Compound, Symmetry, Theory, Remark, Result
rubidium strontium chloride RbSrCl3, Pnma, r²SCAN+rVV10, -, unit cell volume (20 atoms) 652.4 Å³; volume per atom 32.62 Å³
copper titanium aluminum selenide CuTi4AlSe8, F-43m, LDA, doubtful, unit cell volume 1129 Å³; number of formula units Z 4